Simulation summary

At the PBEsol level, RuPSe (space group P21/c) shows a unit cell volume of 192.5 Å³ and a number of atoms in the cell of 12.